Calculated properties

Formula	Symmetry	Case	Theory	Remark	Result
YScW₂N₆	C2/c, #15	-	DFT-r2SCAN	-	energy above hull 35 meV/atom; cohesive energy 6.43 eV/atom; density 6.48 g/cm³; formation energy with spin-orbit coupling -1.142 eV/atom
MgRh₂Pt	Imma, #74	-	DFT-r2SCAN	-	mean Bader charge (Mg) 1.62 e; mean Bader charge (Rh) -0.33 e; mean Bader charge (Pt) -0.95 e
ordered Sn₀.₃₇₅Ge₀.₆₂₅S₀.₂₅Se₀.₅Te₀.₂₅	I4mm, #107	-	rMS-RPBEl	doubtful: it includes the strain energy of another functional's geometry	formation energy -0.1 eV per atom
ScCu₂Sn₃	P6/mmm, #191	lattice fixed to that of ScCu₂Al₃	DFT-r2SCAN	-	density of states within about 0.2 eV of the Fermi level 0.423 states/eV per atom